Calculated properties

Compound & Symmetry & Functional & Formation energy [eV per atom] \\
\hline
Ag$_{4}$KCs$_{3}$F$_{12}$ & P422, #89 & SevenNet-l3i5 (machine-learned potential) & -1.91 \\